Computed values

With r2SCAN, we obtain for MgAu12In3 [P4/mmm] a unit cell volume (Z = 1) of 290.2 Å³ and a volume per atom of 18.14 Å³.
Calculations on B2 ZnY with r2SCAN yield a unit cell volume of 45.36 Å³ and a number of formula units Z of 1.
With r2SCAN, we obtain for tetragonal TaLaSr2O6 [I4/m] a unit cell volume of 304.2 Å³ and a number of formula units Z of 2.
Calculations on BaTl2O2 [R-3m] with LDA yield a unit cell volume (hexagonal axes) of 317.5 Å³ and a number of atoms in the cell of 15.
With SevenNet-0 (machine-learned potential), we obtain for monoclinic AlScLa2O6 [C2/m] a unit cell volume (20 atoms) of 246.5 Å³.
Calculations on Sr3GaN3 [P63/m] with PET-OMat-S (machine-learned potential) yield a unit cell volume (14 atoms) of 274.4 Å³ and a volume per atom of 19.60 Å³.
Calculations on wurtzite GeC [P63mc] with GAM yield a unit cell volume (4 atoms) of 48.55 Å³.
With SCAN, we obtain for B4 MgO a unit cell volume (4 atoms) of 46.92 Å³.
With MACE-MPA-0 (machine-learned potential), we obtain for orthorhombic Ti2PbCaO6 [Pmm2] (remark: doubtful: it relaxed to a cell whose proportions differ from the given one's by over 8%) a unit cell volume of 138.0 Å³, a number of atoms in the cell of 10 and a volume per atom of 13.80 Å³.
With r²SCAN+rVV10, we obtain for orthorhombic BrCl [Pbam] a unit cell volume (Z = 4) of 228.5 Å³.
Calculations on Zr2CrN [P-3m1] with PET-OMat-S (machine-learned potential) yield a unit cell volume (Z = 2) of 129.4 Å³.
Calculations on InGaZnO4 [R3m] with RPBE yield a unit cell volume (hexagonal axes) of 264.8 Å³, a number of atoms in the cell of 21 and a volume per atom of 12.61 Å³.
With Stillinger-Weber (force field), we obtain for triclinic Hg4SeTe2S [P1] a unit cell volume of 239.5 Å³, a number of formula units Z of 1 and a volume per atom of 29.94 Å³.
Calculations on tetragonal ordered Sr0.25Ca0.75S [P4/mmm] with PBEsol yield a unit cell volume (8 atoms) of 187.8 Å³.
With r2SCAN, we obtain for hexagonal Ni12Y2Si7 [P-6] a unit cell volume of 264.2 Å³ and a number of formula units Z of 1.
With PBEsol, we obtain for Cd2Au3Si [R-3m] a unit cell volume (hexagonal axes, Z = 3) of 323.6 Å³ and a volume per atom of 17.98 Å³.
With optB86b-vdW, we obtain for WMoS2Se2 [P-6m2] a unit cell volume of 115.0 Å³ and a number of formula units Z of 1.
Calculations on tetragonal In2AuNi2 [P4/mbm] with r2SCAN yield a unit cell volume of 160.2 Å³, a number of atoms in the cell of 10 and a volume per atom of 16.02 Å³.
With r2SCAN, we obtain for SrPtAl2 [R3m] a unit cell volume (hexagonal axes, Z = 3) of 282.3 Å³.
Calculations on rhombohedral SrSiF6 [R-3] with LDA yield a unit cell volume (hexagonal axes) of 280.4 Å³ and a number of atoms in the cell of 24.
Calculations on cubic CrMgBa2O6 [Fm-3m] with PBEsol yield a unit cell volume (Z = 4) of 489.8 Å³.
With rVV10, we obtain for monoclinic In4Se3S [Pm] a unit cell volume of 477.2 Å³ and a number of formula units Z of 2.
With r2SCAN, we obtain for trigonal Ti3Sr2BaO9 [P-3m1] a unit cell volume (15 atoms) of 183.8 Å³.
Calculations on orthorhombic TaLiO3 [Cmcm] with PBEsol yield a unit cell volume of 279.5 Å³ and a number of atoms in the cell of 20.